| crystal | symmetry | method | spectral position of the reflectivity minimum [nm] | reflectance at the dip [%] |
|---|---|---|---|---|
| tetragonal LaTa₂Al₄ | No. 139 | r2SCAN | 600 | 48 |